compound & symmetry & method & remark & B/G & longitudinal elastic wave velocity (v$_{l}$) [km s⁻¹] & v$_{t}$ [km s⁻¹] & mean sound speed [km s⁻¹] & θ$_{D}$ [K] & minimum phonon thermal conductivity [W/m·K] \\
\hline
Au$_{6}$ZnAl & I4/mmm & DFT (r2SCAN) & metallic, and in good metals electrons carry most of the heat & 8.91 & 3.24 & 1.01 & 1.15 & 135 & 0.45 \\
KNpO$_{2}$(NO$_{3}$)$_{3}$ & C2/c & DFT (r2SCAN) & - & 3.16 & 2.41 & 1.14 & 1.28 & 157 & 0.44 \\